r2SCAN+rVV10 predicts that Y$_{8}$As$_{3}$Te$_{4}$Se (space group R-3m) has a free-carrier plasma frequency of 3.31 eV, a Fermi velocity v$_{F}$ (rms) of 5.56 ×10⁵ m/s, a ρλ of 26.8 ×10⁻¹⁶ Ω m², a plasma frequency along the direction where it is lowest of 2.52 eV, an ω$_{p}$,max of 3.65 eV and a figure of merit ρλ along the optimal transport axis of 22.6 ×10⁻¹⁶ Ω m². r2SCAN meta-GGA predicts that V3Mn2Ru (space group P4/mmm) has a free-carrier plasma frequency of 4.05 eV, a Fermi velocity v$_{F}$ (rms) of 3.66 ×10⁵ m/s, a ρλ of 12.2 ×10⁻¹⁶ Ω m², a plasma frequency along the direction where it is lowest of 3.60 eV, an ω$_{p}$,max of 4.25 eV and a figure of merit ρλ along the optimal transport axis of 10.8 ×10⁻¹⁶ Ω m². r2SCAN meta-GGA predicts that TbGa$_{2}$ (space group P6/mmm) has a free-carrier plasma frequency of 4.84 eV, a Fermi velocity v$_{F}$ (rms) of 7.14 ×10⁵ m/s, a ρλ of 15.5 ×10⁻¹⁶ Ω m², a plasma frequency along the direction where it is lowest of 4.29 eV, an ω$_{p}$,max of 5.10 eV and a figure of merit ρλ along the optimal transport axis of 14.4 ×10⁻¹⁶ Ω m². r2SCAN meta-GGA predicts that ZrNiZnIn (space group F-43m) has a free-carrier plasma frequency of 4.92 eV, a Fermi velocity v$_{F}$ (rms) of 6.51 ×10⁵ m/s and a ρλ of 13.4 ×10⁻¹⁶ Ω m². r2SCAN meta-GGA predicts that Sc$_{2}$Pt$_{2}$InAl$_{3}$ (space group Cm) has a free-carrier plasma frequency of 3.88 eV, a Fermi velocity v$_{F}$ (rms) of 5.34 ×10⁵ m/s, a ρλ of 19.0 ×10⁻¹⁶ Ω m², a plasma frequency along the direction where it is lowest of 2.84 eV, an ω$_{p}$,max of 4.86 eV and a figure of merit ρλ along the optimal transport axis of 12.5 ×10⁻¹⁶ Ω m². r2SCAN meta-GGA gives Pt$_{6}$SnSb (space group P4/mmm) a free-carrier plasma frequency of 3.02 eV, a Fermi velocity v$_{F}$ (rms) of 3.92 ×10⁵ m/s, a ρλ of 22.4 ×10⁻¹⁶ Ω m², a plasma frequency along the direction where it is lowest of 2.55 eV, an ω$_{p}$,max of 3.22 eV and a figure of merit ρλ along the optimal transport axis of 19.4 ×10⁻¹⁶ Ω m². r2SCAN meta-GGA predicts that Cu$_{5}$Al$_{2}$Si (space group I4/mmm) has a free-carrier plasma frequency of 7.44 eV, a Fermi velocity v$_{F}$ (rms) of 9.78 ×10⁵ m/s, a ρλ of 9.26 ×10⁻¹⁶ Ω m², a plasma frequency along the direction where it is lowest of 7.25 eV, an ω$_{p}$,max of 7.80 eV and a figure of merit ρλ along the optimal transport axis of 8.86 ×10⁻¹⁶ Ω m². r2SCAN meta-GGA gives BaGa7 (space group C2/m) a free-carrier plasma frequency of 4.63 eV, a Fermi velocity v$_{F}$ (rms) of 8.34 ×10⁵ m/s, a ρλ of 20.8 ×10⁻¹⁶ Ω m², a plasma frequency along the direction where it is lowest of 3.59 eV, an ω$_{p}$,max of 6.19 eV and a figure of merit ρλ along the optimal transport axis of 13.0 ×10⁻¹⁶ Ω m². r2SCAN meta-GGA gives EuPdZn (space group Pnma) a free-carrier plasma frequency of 3.65 eV, a Fermi velocity v$_{F}$ (rms) of 4.44 ×10⁵ m/s, a ρλ of 18.4 ×10⁻¹⁶ Ω m², a plasma frequency along the direction where it is lowest of 3.29 eV, an ω$_{p}$,max of 4.16 eV and a figure of merit ρλ along the optimal transport axis of 14.5 ×10⁻¹⁶ Ω m². r2SCAN meta-GGA predicts that Ni$_{5}$Pd$_{4}$ (space group I4/mmm) has a free-carrier plasma frequency of 6.20 eV, a Fermi velocity v$_{F}$ (rms) of 3.99 ×10⁵ m/s, a ρλ of 7.27 ×10⁻¹⁶ Ω m², a plasma frequency along the direction where it is lowest of 6.19 eV, an ω$_{p}$,max of 6.20 eV and a figure of merit ρλ along the optimal transport axis of 6.71 ×10⁻¹⁶ Ω m². r2SCAN meta-GGA gives MnPd$_{2}$Au (space group P4/mmm) a free-carrier plasma frequency of 5.64 eV, a Fermi velocity v$_{F}$ (rms) of 7.88 ×10⁵ m/s, a ρλ of 13.2 ×10⁻¹⁶ Ω m², a plasma frequency along the direction where it is lowest of 5.59 eV, an ω$_{p}$,max of 5.75 eV and a figure of merit ρλ along the optimal transport axis of 13.1 ×10⁻¹⁶ Ω m². r2SCAN meta-GGA gives Mg$_{6}$RhPd$_{2}$ (space group P-3m1) a free-carrier plasma frequency of 5.53 eV, a Fermi velocity v$_{F}$ (rms) of 6.85 ×10⁵ m/s, a ρλ of 12.1 ×10⁻¹⁶ Ω m², a plasma frequency along the direction where it is lowest of 5.17 eV, an ω$_{p}$,max of 5.70 eV and a figure of merit ρλ along the optimal transport axis of 11.5 ×10⁻¹⁶ Ω m². r2SCAN meta-GGA predicts that NbAu$_{4}$Zn (space group P4/mmm) has a free-carrier plasma frequency of 6.59 eV, a Fermi velocity v$_{F}$ (rms) of 7.69 ×10⁵ m/s, a ρλ of 9.61 ×10⁻¹⁶ Ω m², a plasma frequency along the direction where it is lowest of 5.08 eV, an ω$_{p}$,max of 7.23 eV and a figure of merit ρλ along the optimal transport axis of 8.17 ×10⁻¹⁶ Ω m². r2SCAN meta-GGA predicts that CrNi$_{9}$In$_{2}$ (space group P4/mmm) has a free-carrier plasma frequency of 2.71 eV, a Fermi velocity v$_{F}$ (rms) of 1.96 ×10⁵ m/s, a ρλ of 18.1 ×10⁻¹⁶ Ω m², a plasma frequency along the direction where it is lowest of 2.23 eV, an ω$_{p}$,max of 2.92 eV and a figure of merit ρλ along the optimal transport axis of 15.5 ×10⁻¹⁶ Ω m². r2SCAN+rVV10 predicts that In$_{3}$Te$_{4}$ (space group P-43m) has a free-carrier plasma frequency of 3.08 eV, a Fermi velocity v$_{F}$ (rms) of 5.18 ×10⁵ m/s and a ρλ of 27.4 ×10⁻¹⁶ Ω m². r2SCAN meta-GGA predicts that PtAu$_{5}$ (space group Cmmm) has a free-carrier plasma frequency of 7.63 eV, a Fermi velocity v$_{F}$ (rms) of 11.4 ×10⁵ m/s, a ρλ of 9.75 ×10⁻¹⁶ Ω m², a plasma frequency along the direction where it is lowest of 7.40 eV, an ω$_{p}$,max of 7.86 eV and a figure of merit ρλ along the optimal transport axis of 9.08 ×10⁻¹⁶ Ω m². r2SCAN meta-GGA predicts that Zr$_{2}$ZnGa (space group P4/mmm) has a free-carrier plasma frequency of 3.85 eV, a Fermi velocity v$_{F}$ (rms) of 3.59 ×10⁵ m/s, a ρλ of 13.2 ×10⁻¹⁶ Ω m², a plasma frequency along the direction where it is lowest of 2.81 eV, an ω$_{p}$,max of 4.27 eV and a figure of merit ρλ along the optimal transport axis of 10.8 ×10⁻¹⁶ Ω m². r2SCAN meta-GGA gives PdPtZn (space group I4mm) a free-carrier plasma frequency of 7.08 eV, a Fermi velocity v$_{F}$ (rms) of 8.93 ×10⁵ m/s, a ρλ of 8.90 ×10⁻¹⁶ Ω m², a plasma frequency along the direction where it is lowest of 6.58 eV, an ω$_{p}$,max of 7.31 eV and a figure of merit ρλ along the optimal transport axis of 8.09 ×10⁻¹⁶ Ω m². r2SCAN meta-GGA predicts that Sc$_{6}$As$_{3}$Se$_{2}$S (space group C2/m) has a free-carrier plasma frequency of 4.26 eV, a Fermi velocity v$_{F}$ (rms) of 5.87 ×10⁵ m/s, a ρλ of 16.6 ×10⁻¹⁶ Ω m², a plasma frequency along the direction where it is lowest of 3.92 eV, an ω$_{p}$,max of 4.56 eV and a figure of merit ρλ along the optimal transport axis of 15.0 ×10⁻¹⁶ Ω m². r2SCAN meta-GGA predicts that Ti$_{2}$PdAu$_{6}$ (space group C2/m) has a free-carrier plasma frequency of 2.94 eV, a Fermi velocity v$_{F}$ (rms) of 3.19 ×10⁵ m/s, a ρλ of 19.7 ×10⁻¹⁶ Ω m², a plasma frequency along the direction where it is lowest of 2.05 eV, an ω$_{p}$,max of 3.68 eV and a figure of merit ρλ along the optimal transport axis of 12.6 ×10⁻¹⁶ Ω m². r2SCAN meta-GGA predicts that SrMg$_{6}$Zn$_{6}$ (space group Immm) has a free-carrier plasma frequency of 5.20 eV, a Fermi velocity v$_{F}$ (rms) of 7.68 ×10⁵ m/s, a ρλ of 15.0 ×10⁻¹⁶ Ω m², a plasma frequency along the direction where it is lowest of 4.79 eV, an ω$_{p}$,max of 5.91 eV and a figure of merit ρλ along the optimal transport axis of 12.7 ×10⁻¹⁶ Ω m². r2SCAN meta-GGA gives ScHfRhPd (space group F-43m) a free-carrier plasma frequency of 5.68 eV, a Fermi velocity v$_{F}$ (rms) of 5.50 ×10⁵ m/s and a ρλ of 8.78 ×10⁻¹⁶ Ω m². r2SCAN meta-GGA predicts that Ru2RhPt (space group Pmma) has a free-carrier plasma frequency of 7.76 eV, a Fermi velocity v$_{F}$ (rms) of 5.50 ×10⁵ m/s, a ρλ of 4.83 ×10⁻¹⁶ Ω m², a plasma frequency along the direction where it is lowest of 6.60 eV, an ω$_{p}$,max of 8.39 eV and a figure of merit ρλ along the optimal transport axis of 4.10 ×10⁻¹⁶ Ω m². r2SCAN meta-GGA gives Y$_{3}$Pt$_{8}$In (space group R3m) a free-carrier plasma frequency of 3.05 eV, a Fermi velocity v$_{F}$ (rms) of 3.00 ×10⁵ m/s, a ρλ of 17.3 ×10⁻¹⁶ Ω m², a plasma frequency along the direction where it is lowest of 2.91 eV, an ω$_{p}$,max of 3.12 eV and a figure of merit ρλ along the optimal transport axis of 16.2 ×10⁻¹⁶ Ω m².